DFT results

AsNbTi [P4/nmm] / r2SCAN / cell volume (Z = 2) 98.77 Å³
B20 MnSi [P213] / PBE / cell volume (8 atoms) 92.16 Å³
Ag3LiPd2Y6 [I4mm] / LDA / cell volume (24 atoms) 514.4 Å³ / volume per atom 21.43 Å³
MgMn2Cr2O8 [C2/m] / r2SCAN / cell volume 250.4 Å³ / number of formula units Z 2
BaN3V [P21/m] / r2SCAN / cell volume (10 atoms) 151.8 Å³
Cu7Ru2 [Immm] / MACE-MPA-0 (machine-learned potential) / cell volume 226.4 Å³ / number of formula units Z 2 / volume per atom 12.58 Å³
Mn4Cr3Se8 [R-3m] / r2SCAN / cell volume (hexagonal axes, Z = 3) 955.8 Å³ / volume per atom 21.24 Å³
B4InSb5 [Cm] / PBEsol / cell volume 409.0 Å³ / number of atoms in the cell 20
Br2Cd5H2S5 [P21/m] / HSE06+D3 / cell volume 670.6 Å³ / number of formula units Z 2
SbNbSe4 [Cmmm] / SevenNet-0 (machine-learned potential) / cell volume 335.0 Å³ / number of atoms in the cell 12
As9Cs5Cu15O40Rb10Sb [Cm] / r2SCAN / cell volume (Z = 2) 2934 Å³
Ag5Cd2 [P-1] / PET-MAD-S 1.6 (machine-learned potential) / cell volume 127.9 Å³ / number of formula units Z 1